Formula, Space group, Method, States at the Fermi level per eV per atom of its element (Pt 5d), States at the Fermi level per eV per atom of its element (Au 5d)
rhombohedral Pt2Au3, R-3m, r²SCAN, 1.25, 0.11